Calculated properties

Formula & Space group & Functional & Result \\
\hline
AuCu3-type Sn3Y & - & DFT-PBEsol & unit cell volume 100.2 Å³; number of atoms in the cell 4; volume per atom 25.05 Å³ \\
CdCr6Ge & Pm-3 & LAK & volume of the unit cell (Z = 1) 105.0 Å³ \\
CsCl-type RbBr & - & PET-MAD-S 1.6 (machine-learned potential) & conventional cell volume (2 atoms) 70.90 Å³ \\
Au3Ag2Ba3 & P-62m & r²SCAN+rVV10 & unit-cell volume (Z = 1) 244.3 Å³ \\